r²SCAN run on orthorhombic ScPdAl4 in Cmcm finished: ΔE_hull = 80 meV/atom, cohesion energy = 4.32 eV atom⁻¹, DOS at the Fermi level = 0.28 per eV per atom, γ_band = 4.02 mJ/(mol K²), mass density = 4.17 g/cm3
PBEsol+DMFT run on monoclinic MoSbAs in C2/m finished: Sommerfeld constant = 3.273 mJ/(mol K²)
r²SCAN run on rhombohedral ScIr3Ge7 in R-3c finished: ΔE_hull = 50 meV/atom, cohesion energy = 5.18 eV atom⁻¹, DOS at the Fermi level = 0.08 per eV per atom, γ_band = 2.1 mJ/(mol K²), mass density = 10.35 g/cm3, heat of formation with spin-orbit effects included = -0.388 eV atom⁻¹
r²SCAN run on monoclinic BaRh2As2 in C2/c finished: ΔE_hull = 42 meV/atom, cohesion energy = 4.63 eV atom⁻¹, DOS at the Fermi level = 0.44 per eV per atom, γ_band = 5.15 mJ/(mol K²), mass density = 7.40 g/cm3
r²SCAN run on marcasite FeTe2 in Pnnm, under 4.5 GPa finished: lowest optical phonon frequency at Γ (imaginary shown as negative) = 119.6 1/cm, average linear thermal expansion coefficient at room temperature = 7.686 ×10⁻⁶ K⁻¹, average Grüneisen parameter at room temperature = 1.452, heat capacity at constant pressure (300 K) = 70.20 J/(mol K), standard entropy at 298.15 K = 90.09 J/(mol K) [experiment: FeTe2 (Pnnm) at ambient pressure: heat capacity 73.89 J/(mol K) (302.2 K); FeTe2 (ε, Pnnm) at ambient pressure: standard entropy 23.94 cal/(mol K) (298 K)]
r²SCAN run on orthorhombic LaPt2Ge in Cmcm finished: ΔE_hull = 11 meV/atom, cohesion energy = 5.88 eV atom⁻¹, DOS at the Fermi level = 0.62 per eV per atom, γ_band = 5.84 mJ/(mol K²), mass density = 12.06 g/cm3, heat of formation with spin-orbit effects included = -1.059 eV atom⁻¹
r2SCAN+rVV10 run on AlPoBr in P21/c finished: phonon contribution to the entropy (T = 50 K) = 29.7 J/(mol K), phonon contribution to the entropy (T = 100 K) = 60.3 J/(mol K), phonon contribution to the entropy (T = 200 K) = 101.4 J/(mol K), phonon contribution to the entropy (T = 298 K) = 128.4 J/(mol K), phonon contribution to the entropy (T = 600 K) = 178.8 J/(mol K), phonon contribution to the entropy (T = 1000 K) = 216.6 J/(mol K)
PBEsol+DMFT run on monoclinic Rh2Co8Ni in C2/m finished: Sommerfeld constant = 175.8 mJ/(mol K²)